* V5GaSn2 in I4/mcm: r2SCAN meta-GGA n(V 3d) per atom summed over filled states 4.0, VBM-referenced center of mass of the occupied V 3d partial DOS -1.47 eV, n(Ga 4s) per atom summed over filled states 1.1, VBM-referenced center of mass of the occupied Ga 4s partial DOS -7.21 eV, n(Ga 4p) per atom summed over filled states 2.6, VBM-referenced center of mass of the occupied Ga 4p partial DOS -3.32 eV